Calculated properties

Na3PdIn2O6 (#12) was studied in r²SCAN shifted to the HSE06 gap, where its long-wavelength index of refraction equals 2.06, its ε_∞ equals 4.23, its optical constant n at 589 nm equals 2.20, its zero-frequency electronic birefringence Δn(0) equals 0.184, its optical birefringence at 589 nm equals 0.257 and its direct optical absorption onset E_onset at 1 μm⁻¹ equals 2.16 eV.